{"compound": "BaHf(PO₄)₂", "space_group": "P3̄m1, no. 164", "system": "holes", "method": "HSE06 + spin-orbit coupling", "remark": "The holes are so heavy that they may hop rather than move in bands, which the calculation assumes", "highest power factor over relaxation time (300 K) [×10¹⁰ W/(m K² s)]": 19, "highest power factor over relaxation time (600 K) [×10¹⁰ W/(m K² s)]": 23, "highest power factor over relaxation time (900 K) [×10¹⁰ W/(m K² s)]": 26}
{"compound": "Sc₂MoB₆", "space_group": "P6/mmm, no. 191", "method": "TM", "density of states within about 0.2 eV of the Fermi level [states/eV per atom]": 0.148}
{"compound": "Fr₂ZnF₅", "space_group": "P4/mmm, no. 123", "method": "r2SCAN", "energy above hull [meV/atom]": 0.0, "density [g/cm³]": 5.55, "formation energy with spin-orbit coupling [eV/atom]": -2.502}
{"compound": "GaP(001) covered by CoSi₂", "method": "r2SCAN", "interface energy [J/m²]": 1.20}
{"compound": "monoclinic cobalt diantimonide", "space_group": "P2₁/c, no. 14", "method": "r2SCAN+rVV10", "shear modulus [GPa]": 75, "Young's modulus [GPa]": 183}
{"compound": "Lu3Ir", "space_group": "Pnma", "system": "193Ir Mössbauer spectrum", "method": "r2SCAN", "isomer shift against Ir metal (Ir) [mm/s]": 2.68}
{"compound": "MnPt₂Se₆", "space_group": "C2/m, no. 12", "system": "ferromagnetic (110) planes stacked antiferromagnetically", "method": "rev-vdW-DF2", "largest spin moment on one atom [μB]": 2.918, "energy relative to the ferromagnetic start [meV per Mn atom]": 9.76}
{"compound": "Y₃Ir₇Si₄", "space_group": "C2/m, no. 12", "method": "r2SCAN", "electrons per atom (filled shells, Y 4d)": 2.2, "band centre from the Fermi level (filled shells, Y 4d) [eV]": -3.16, "electrons per atom (filled shells, Ir 5d)": 8.1, "band centre from the Fermi level (filled shells, Ir 5d) [eV]": -3.09, "electrons per atom (filled shells, Si 3p)": 2.8, "band centre from the Fermi level (filled shells, Si 3p) [eV]": -4.35}